Calculated properties

| Formula | Space group | Functional | Result |
|---|---|---|---|
| Y3Co2Sn3 | C2/m | PBEsol | volume of the conventional unit cell 344.7 Å³; number of atoms in the cell 16 |
| CeGaBr | P-3m1, no. 164 | r²SCAN+rVV10 | volume of the conventional unit cell (6 atoms) 170.3 Å³; volume per atom 28.39 Å³ |